DFT results

* BaAl2Se2S2 [C2]: HSE06 unit-cell volume (14 atoms) 385.1 Å³
* rhombohedral NiVF6 [R-3, rhombohedral]: r2SCAN+U unit-cell volume (hexagonal axes, 24 atoms) 288.0 Å³
* rhombohedral CdIn2GeO6 [R3, rhombohedral]: PBEsol unit-cell volume (hexagonal axes) 360.0 Å³, number of atoms in the cell 30, volume per atom 12.00 Å³
* hexagonal CaMg14W [P-6m2, hexagonal]: PET-OMAD-S (machine-learned potential) unit-cell volume (16 atoms) 352.4 Å³
* orthorhombic In2Ga2AlP5 [C222, orthorhombic]: GFN1-xTB (tight binding) unit-cell volume 940.4 Å³, number of formula units Z 4
* trigonal Mg2PbZnS4 [P3m1, trigonal]: PBEsol unit-cell volume (Z = 1) 192.5 Å³
* tetragonal Ni3Ga2Al [P4/mmm, tetragonal]: PBEsol unit-cell volume 70.85 Å³, number of formula units Z 1
* tetragonal MgTi2Au3 [P4/mmm, tetragonal]: r2SCAN unit-cell volume 102.9 Å³, number of atoms in the cell 6